Computed values

[DFT (r2SCAN)] Ir7Ni5 (Pmm2, orthorhombic), lattice parameters set to Co7Ni5 values: density of states within about 0.4 eV of the Fermi level = 1.044 states/eV per atom
[MS-B86bl] Au8CuSn2 (Immm, orthorhombic): density of states within about 0.4 eV of the Fermi level = 0.314 states/eV per atom
[DFT (PBEsol)] Pd5Sn7 (I4mm, tetragonal): density of states within about 0.4 eV of the Fermi level = 0.387 states/eV per atom, shear modulus (Hill average) = 33.44 GPa, Young's modulus (Hill average) = 90.62 GPa, elastic constant C11 = 159.2 GPa, elastic constant C12 = 86.33 GPa, elastic constant C13 = 75.66 GPa
[hybrid DFT (HSE06)] Sc2PN (P4/mmm, tetragonal): density of states within about 0.4 eV of the Fermi level = 0.041 states/eV per atom, highest zone-centre vibration of the computed cell = 465.6 cm⁻¹
[OFR2] Ti2ZnAl (P4/mmm, tetragonal), neutral carbon in an interstitial position (C_{i}), 32-atom host supercell (remark: doubtful: the average over energy may be far from the value at the Fermi level itself, and can even change the other way): density of states within about 0.4 eV of the Fermi level = 0.843 states/eV per atom
[HSE03] AgZnGa (P3m1, trigonal): density of states within about 0.4 eV of the Fermi level = 0.309 states/eV per atom
[DFT (r2SCAN)] IrB2 (Pmmn, orthorhombic): density of states within about 0.4 eV of the Fermi level = 0.263 states/eV per atom
[DFT (r2SCAN)] FeCoSi (Pnma, orthorhombic): density of states within about 0.4 eV of the Fermi level = 0.712 states/eV per atom, spin polarisation near the Fermi level = -50.22 %, largest spin moment on one atom = 2.296 μB
[PBEsol+SOC] BaRh3Pb2 (P6/mmm, hexagonal): density of states within about 0.4 eV of the Fermi level = 0.509 states/eV per atom
[HISS] Au2Ag (I4/mmm), Pt substituting for Ag, 1 in 9 (remark: doubtful): density of states within about 0.4 eV of the Fermi level = 0.192 states/eV per atom
[DFT (r2SCAN)] Ni5AlSe2, sheet: density of states within about 0.4 eV of the Fermi level = 0.484 states/eV per atom
[DFT (r2SCAN)] Mg4Rh2AuCu (R-3m, rhombohedral), magnesium-site cadmium (CdMg) (14-fold site), 1 out of 16: density of states within about 0.4 eV of the Fermi level = 0.363 states/eV per atom
[r2SCAN+SOC] Ta4AuC3 (P63/mmc), In substituting for Au, 16.7% In: density of states within about 0.4 eV of the Fermi level = 0.355 states/eV per atom
[DFT (PBEsol)] YRhGa (Pnma, orthorhombic), neutral vacant gallium site (VGa), 24-atom host supercell: density of states within about 0.4 eV of the Fermi level = 0.599 states/eV per atom
[DFT (r2SCAN)] Zr2MnIr2NiAl2 (P-4m2, tetragonal), neutral aluminum-on-manganese antisite (AlMn), 32-atom host supercell: density of states within about 0.4 eV of the Fermi level = 0.420 states/eV per atom
[DFT (r2SCAN)] Be2Ag4SiGeTe8 (Amm2, orthorhombic): density of states within about 0.4 eV of the Fermi level = 0.179 states/eV per atom
[DFT (LDA)] TaWV2S8 (Pmm2, orthorhombic): density of states within about 0.4 eV of the Fermi level = 0.597 states/eV per atom, spin polarisation near the Fermi level = -0.52 %, largest spin moment on one atom = 0.279 μB
[hybrid DFT (HSE06)] Pt3Pd13 (Amm2, orthorhombic), neutral platinum-on-palladium antisite (PtPd) (site 7 of 7), 32-atom host supercell: density of states within about 0.4 eV of the Fermi level = 1.246 states/eV per atom
[DFT (r2SCAN)] Zr3TiWSi3 (P-6c2, hexagonal), zirconium-site hafnium (HfZr), 1 out of 12: density of states within about 0.4 eV of the Fermi level = 0.555 states/eV per atom
[BEEF-vdW] SrAu4In (F-43m, cubic): density of states within about 0.4 eV of the Fermi level = 0.493 states/eV per atom, shear modulus (Hill average) = 13.94 GPa, Young's modulus (Hill average) = 38.98 GPa, elastic constant C11 = 77.46 GPa, elastic constant C12 = 56.91 GPa, elastic constant C44 = 17.10 GPa
[DFT (PBEsol)] Ca2Cu8SbAs3 (Amm2): density of states within about 0.4 eV of the Fermi level = 0.247 states/eV per atom, energy of mixing from CaCu4Sb2 and CaCu4As2 in the P42/mnm structure = 8.407 meV/atom
[DFT (PBEsol)] Lu9Al3O2 (P-3m1, trigonal): density of states within about 0.4 eV of the Fermi level = 0.701 states/eV per atom
[hybrid DFT (HSE06)] φ-AgIn2 (I4/mcm), Na substituting for Ag, 25% Na: density of states within about 0.4 eV of the Fermi level = 0.340 states/eV per atom
[DFT (PBEsol)] CuMnSeTe (Cm, monoclinic): density of states within about 0.4 eV of the Fermi level = 0.521 states/eV per atom, largest spin moment on one atom = 3.861 μB
[r2SCAN+rVV10] PdIn (Pm-3m), Sn substituting for Pd, 1 in 16: density of states within about 0.4 eV of the Fermi level = 0.309 states/eV per atom
[MS-PBEl] In2AlSe4 (P-421m, tetragonal): density of states within about 0.4 eV of the Fermi level = 0.310 states/eV per atom, energy relative to the I-42m order = 49.97 meV/atom
[DFT (r2SCAN)] FeRh4ZnIn2 (P4/mmm): density of states within about 0.4 eV of the Fermi level = 0.291 states/eV per atom, spin polarisation near the Fermi level = -24.43 %, largest spin moment on one atom = 3.500 μB
[DFT (LDA)] Hf2Sn2S5Se3 (Pm), on the lattice of Hf2Ti2S5Se3: density of states within about 0.4 eV of the Fermi level = 0.191 states/eV per atom
[hybrid DFT (HSE06)] CaMg4Sn3 (P4/mmm, tetragonal), magnesium-site cadmium (CdMg), with 12.5% cadmium: density of states within about 0.4 eV of the Fermi level = 0.170 states/eV per atom
[DFT (r2SCAN)] Ga3B4Sb7 (R3m, rhombohedral): density of states within about 0.4 eV of the Fermi level = 0.070 states/eV per atom
[hybrid DFT (HSE06)] W2Cr2CN3 (P-6m2, hexagonal), tungsten-site molybdenum (MoW), with 5.56% molybdenum: density of states within about 0.4 eV of the Fermi level = 0.404 states/eV per atom
[DFT (r2SCAN)] Ta2MoPd9 (P4/mmm, tetragonal), (001)-plane biaxial strain: +3.6%, cell clamped out of plane: density of states within about 0.4 eV of the Fermi level = 0.682 states/eV per atom, spin polarisation near the Fermi level = 37.94 %, largest spin moment on one atom = 2.797 μB